Calculated properties

* rhombohedral Co3 Cu1 W2 (R-3m): hybrid DFT (HSE06) unit cell volume (hexagonal axes) 228.3 Å³, number of atoms in the cell 18, volume per atom 12.68 Å³
* tetragonal C1 N7 Sr4 Ti4 (P-42m): DFT (r2SCAN) unit cell volume (Z = 1) 235.0 Å³
* tetragonal Mo1 O12 W3 (P4): PET-MAD-S 1.6 (machine-learned potential) volume of the conventional unit cell (16 atoms) 218.1 Å³, volume per atom 13.63 Å³
* Zr3Mo3N4 (R32): DFT-PBEsol volume of the unit cell (hexagonal axes) 373.2 Å³, number of formula units Z 3, volume per atom 12.44 Å³
* InPS2Se2 (C2): DFT-PBEsol unit-cell volume (12 atoms) 307.3 Å³, volume per atom 25.61 Å³
* trigonal Hf1 N1 W1 (P3m1): SevenNet-0 (machine-learned potential) unit cell volume 40.99 Å³, number of formula units Z 1
* hexagonal Se1 Te3 W2 (P-6m2): rev-vdW-DF2 unit cell volume 292.7 Å³, number of formula units Z 2, volume per atom 24.39 Å³
* tetragonal Hf1 Ni2 S6 Zr1 (I41md): r2SCAN+rVV10 cell volume 1570 Å³, number of formula units Z 8, volume per atom 19.63 Å³
* Cu2GeO3 (Cmc21): r2SCAN+U cell volume (Z = 4) 327.1 Å³
* cubic CsO4Cl (F-43m): PW91 unit cell volume (24 atoms) 500.7 Å³
* triclinic Br5 Nb1 (P-1): revPBE+D3 conventional cell volume (Z = 2) 360.8 Å³
* anti-CdI2-type Ta2C: DFT-PBEsol conventional cell volume 40.92 Å³, number of formula units Z 1
* tetragonal Ti1 V5 W2 (I4/mmm): DFT (r2SCAN) volume of the conventional unit cell (16 atoms) 228.7 Å³
* BeTe (P42/mnm): DFT-PBEsol volume of the conventional unit cell 185.1 Å³, number of formula units Z 4
* rhombohedral Ag2 As1 Cl6 K1 (R-3): PET-MAD-S 1.6 (machine-learned potential) cell volume (hexagonal axes) 863.8 Å³, number of atoms in the cell 30
* monoclinic H8 Pd1 Pt1 Sr2 (C2/m): DFT (r2SCAN) cell volume 296.0 Å³, number of atoms in the cell 24